PBEsol+U predicts that Cu$_5$O$_{13}$Sc$_5$ (space group P1, No. 1) (remark: signs depend on the cell's orientation) has a piezoelectric stress coefficient e$_{31}$ of 0.24 C/m2, a piezoelectric stress coefficient e$_{32}$ of 1.14 C/m2, a piezoelectric stress coefficient e$_{33}$ of 1.04 C/m2, a piezoelectric stress coefficient e$_{34}$ of -0.78 C/m2, a piezoelectric stress coefficient e$_{35}$ of 0.49 C/m2 and a piezoelectric stress coefficient e$_{36}$ of 0.06 C/m2.
r2SCAN and HSE06 predicts that AgC$_4$Mg$_3$O$_{12}$ (space group C2, No. 5) (remark: signs depend on the cell's orientation) has a piezoelectric stress coefficient e$_{34}$ of 0.14 C/m2 and a piezoelectric stress coefficient e$_{36}$ of -0.05 C/m2.
r2SCAN+U and HSE06 predicts that BaFe$_4$LuO$_7$ (space group P2$_1$, No. 4) (remark: signs depend on the cell's orientation) has a piezoelectric stress coefficient e$_{14}$ of 0.25 C/m2, a piezoelectric stress coefficient e$_{16}$ of -0.63 C/m2, a piezoelectric stress coefficient e$_{21}$ of -0.50 C/m2, a piezoelectric stress coefficient e$_{22}$ of -0.06 C/m2, a piezoelectric stress coefficient e$_{23}$ of 0.50 C/m2 and a piezoelectric stress coefficient e$_{25}$ of 0.46 C/m2.
r2SCAN+rVV10 and r2SCAN gives Br$_4$K$_2$Zn (space group P2$_1$, No. 4) (remark: signs depend on the cell's orientation) a piezoelectric stress coefficient e$_{14}$ of 0.01 C/m2, a piezoelectric stress coefficient e$_{16}$ of 0.01 C/m2, a piezoelectric stress coefficient e$_{21}$ of -0.02 C/m2, a piezoelectric stress coefficient e$_{22}$ of -0.41 C/m2, a piezoelectric stress coefficient e$_{23}$ of 0.16 C/m2 and a piezoelectric stress coefficient e$_{25}$ of -0.01 C/m2.
DFT-r2SCAN gives MgP$_4$Si$_2$Zn (space group I$\bar{4}$, No. 82) (remark: signs depend on the cell's orientation) a piezoelectric stress coefficient e$_{14}$ of 0.09 C/m2, a piezoelectric stress coefficient e$_{15}$ of 0.05 C/m2, a piezoelectric stress coefficient e$_{31}$ of 0.05 C/m2 and a piezoelectric stress coefficient e$_{36}$ of 0.06 C/m2.
DFT-r2SCAN gives H$_4$KLiN$_2$O$_6$S$_2$ (space group P2$_1$, No. 4) (remark: signs depend on the cell's orientation) a piezoelectric stress coefficient e$_{14}$ of 0.05 C/m2, a piezoelectric stress coefficient e$_{16}$ of -0.03 C/m2, a piezoelectric stress coefficient e$_{21}$ of -0.08 C/m2, a piezoelectric stress coefficient e$_{22}$ of -0.17 C/m2, a piezoelectric stress coefficient e$_{23}$ of 0.10 C/m2 and a piezoelectric stress coefficient e$_{25}$ of 0.03 C/m2.
r2SCAN+rVV10 and r2SCAN predicts that FSe$_2$ (space group P1, No. 1) (remark: signs depend on the cell's orientation) has a piezoelectric stress coefficient e$_{31}$ of 0.03 C/m2, a piezoelectric stress coefficient e$_{32}$ of -0.21 C/m2, a piezoelectric stress coefficient e$_{33}$ of -0.15 C/m2, a piezoelectric stress coefficient e$_{34}$ of -0.29 C/m2, a piezoelectric stress coefficient e$_{35}$ of 0.26 C/m2 and a piezoelectric stress coefficient e$_{36}$ of -0.02 C/m2.
r2SCAN+U and HSE06 gives SrLaMnSnO6 (space group P1) (remark: signs depend on the cell's orientation) a piezoelectric stress coefficient e$_{11}$ of 0.42 C/m2, a piezoelectric stress coefficient e$_{12}$ of 0.15 C/m2, a piezoelectric stress coefficient e$_{13}$ of -0.13 C/m2, a piezoelectric stress coefficient e$_{14}$ of 0.14 C/m2, a piezoelectric stress coefficient e$_{15}$ of -0.02 C/m2 and a piezoelectric stress coefficient e$_{16}$ of -0.10 C/m2.